DFT results

PdHf2H2 (space group I4/mmm), neutral hafnium vacancy defect, 25 atoms per supercell; DFT-PBEsol; DOS near E_F (about ±0.4 eV) 0.527 states/eV per atom
Ir2ZrSc (space group C2/m); DFT-PBEsol; DOS near E_F (about ±0.4 eV) 0.582 states/eV per atom; highest Γ-point phonon frequency of the simulation cell 277.3 1/cm
Al3Pt2 (space group P-3m1), niobium incorporated on the aluminum sublattice (6-fold site), 1 of 18 replaced; DFT-r2SCAN; DOS near E_F (about ±0.4 eV) 0.240 states/eV per atom
ordered Ta0.5Nb0.5W4Mo (space group Cm); DFT-HSE06; DOS near E_F (about ±0.4 eV) 0.338 states/eV per atom
CoSc2Mg2 (space group I4/mmm); DFT-PBEsol; DOS near E_F (about ±0.4 eV) 0.629 states/eV per atom; spin polarization near the Fermi level 1.05 %; maximum local spin moment 0.704 μ_B
BiPd14Zr (space group P4/mmm), neutral nitrogen interstitial defect, 32 atoms per supercell; DFT-PBEsol; DOS near E_F (about ±0.4 eV) 0.922 states/eV per atom
epsilon-titanium(II) oxide, platinum incorporated on the titanium sublattice (6-fold site), 1 of 18 replaced; r2SCAN+rVV10; DOS near E_F (about ±0.4 eV) 0.235 states/eV per atom
Pd9Cr2Sc (space group P4/mmm), neutral chromium antisite on the palladium site (site 3 of 4), 48 atoms per supercell; TASK (remark: not the ground state); DOS near E_F (about ±0.4 eV) 0.907 states/eV per atom; spin polarization near the Fermi level 42.27 %; total spin magnetic moment of the cell 33.91 μ_B; maximum local spin moment 3.866 μ_B
Mo9W2Nb (space group Immm), +0.75% biaxial strain parallel to (010); HISS; DOS near E_F (about ±0.4 eV) 0.389 states/eV per atom; energy relative to the unstrained structure 2.593 meV per atom; average in-plane stress (tensile positive) 3.656 GPa
Ca4Ir (space group I41/amd); SG4; DOS near E_F (about ±0.4 eV) 0.603 states/eV per atom
AlCuRh2 (space group P4/mmm), mercury incorporated on the aluminum sublattice, 1 of 8 replaced; DFT-HSE06; DOS near E_F (about ±0.4 eV) 0.598 states/eV per atom
SnCuPdSc (space group F-43m), aluminum incorporated on the tin sublattice, 1 of 8 replaced; DFT-PBEsol; DOS near E_F (about ±0.4 eV) 0.393 states/eV per atom
Al2NiNb (space group I-4m2), cadmium incorporated on the aluminum sublattice (site 2 of 2), dopant: Cd, 5.56%; AM05; DOS near E_F (about ±0.4 eV) 0.804 states/eV per atom
PtCaP (space group P-3m1), neutral calcium vacancy defect, 54 atoms per supercell; DFT-PBEsol; DOS near E_F (about ±0.4 eV) 0.520 states/eV per atom
FeWB2 (space group Pnma), ε_[001] = +2%, uniaxial; TASK; DOS near E_F (about ±0.4 eV) 0.441 states/eV per atom
NbTi3C2N2 (space group R3m), silicon incorporated on the carbon sublattice (next to 6 Ti), 1 of 8 replaced; BEEF-vdW; DOS near E_F (about ±0.4 eV) 0.394 states/eV per atom
MoTi3C3 (space group Cmcm), silicon incorporated on the carbon sublattice (site 2 of 2), 1 of 12 replaced; DFT-r2SCAN; DOS near E_F (about ±0.4 eV) 0.356 states/eV per atom
Al9Ag2Ca3 (space group C2/m), neutral calcium vacancy defect (12-fold site), 28 atoms per supercell; MS-PBEl; DOS near E_F (about ±0.4 eV) 0.275 states/eV per atom
tantalum(III) nitride (space group P-62m), chromium incorporated on the tantalum sublattice (6-fold site), dopant: Cr, 16.7%; TPSS; DOS near E_F (about ±0.4 eV) 0.325 states/eV per atom; spin polarization near the Fermi level 58.39 %; total spin magnetic moment of the cell 1.258 μ_B; maximum local spin moment 1.553 μ_B
ZnAuLaAs2 (space group P3m1), indium incorporated on the zinc sublattice, 1 of 9 replaced; DFT-PBEsol (remark: doubtful); DOS near E_F (about ±0.4 eV) 0.189 states/eV per atom
PdTa2Se6 (space group C2/m); rVV10; DOS near E_F (about ±0.4 eV) 0.200 states/eV per atom
TiAl3Cu12 (space group Fmm2), +1% uniaxial strain along [100], other dimensions held; DFT-PBEsol; DOS near E_F (about ±0.4 eV) 0.322 states/eV per atom; energy relative to the unstrained structure 0.885 meV per atom; uniaxial stress (tension positive) 2.681 GPa
ZrCo2Si2 (space group I4/mmm), lead incorporated on the silicon sublattice, 1 of 10 replaced; r2SCAN+SOC; DOS near E_F (about ±0.4 eV) 0.550 states/eV per atom
InCuNi2 (space group I-4m2); r2SCAN+rVV10; DOS near E_F (about ±0.4 eV) 0.721 states/eV per atom